Simulation summary

DFT-r2SCAN run on Cs2ZnF4 in I4/mmm finished: E_f = -2.8 eV per atom
DFT-PBE run on chalcopyrite AISe(1 1 0) slab, 4.4 Å thick finished: surface ionisation energy = 5.9 eV